Simulation summary

| Compound | Symmetry | Case | Method | Minimum ħω_p over polarizations [eV] | Ratio of the second-largest to the largest principal plasma energy | Photon-energy span of the optically clear window above the lowest-lying plasmon mode [eV] | Reflectance at 633 nm [%] | Quasi-static Q_LSPR (−ε1/ε2) at 633 nm | Lightness L* |
|---|---|---|---|---|---|---|---|---|---|
| K3Cu5Se5 | C2221 | wavelength: 633, thickness: 10 | r²SCAN+rVV10 | 0.10 | 0.93 | 1.61 | 12 | 0.00 | 30 |